formula  symmetry  theory  remark  result
Pb3MgNb2O9  P-3m1  GGA-PBE  -  unit cell volume 202.7 Å³; number of formula units Z 1; volume per atom 13.52 Å³
Ag2Au6Ga2Sb  Cm  r²SCAN  doubtful: it relaxed to a cell whose proportions differ from the given one's by over 8%  volume of the conventional unit cell (Z = 2) 407.2 Å³
hexagonal Pd2Ge  P-62m  MACE-MPA-0 (a learned potential that was trained on PBE), at its own relaxed structure and not DFT's  -  volume of the unit cell 139.3 Å³; number of atoms in the cell 9
Y4CoSi2  C2/m  r²SCAN  -  unit cell volume 660.8 Å³; number of formula units Z 4
YPS  Fd-3m  r²SCAN+rVV10  -  cell volume V 883.6 Å³; number of atoms in the cell 88; volume per atom 10.04 Å³
tantalum(III) nitride  P63/mmc  GGA-PBEsol  -  unit cell volume (4 atoms) 41.85 Å³; volume per atom 10.46 Å³
YAuTe2  P3m1  r²SCAN+rVV10  -  volume of the unit cell 121.5 Å³; number of formula units Z 1; volume per atom 30.38 Å³
LaGeTaO6  P312  r²SCAN  -  unit-cell volume (Z = 1) 119.2 Å³
MgLiCuSiSTe3  P1  DFT-LDA  -  unit cell volume (8 atoms) 199.6 Å³
SrBeSbH  P3m1  PET-MAD-S 1.6 (machine-learned potential)  -  conventional cell volume (4 atoms) 76.62 Å³
MgSn(OH)6  R3  r²SCAN+U+rVV10  -  unit-cell volume (hexagonal axes) 346.5 Å³; number of atoms in the cell 42
Ta2Mo  Fmmm  EAM (force field)  -  volume of the unit cell (12 atoms) 204.8 Å³